{"formula": "Y₃Ag₂Al", "sg": "P4/mmm", "xc": "PET-OMAD-S (machine-learned potential)", "unit cell volume [Å³]": 137.6, "number of formula units Z": 1, "volume per atom [Å³]": 22.93}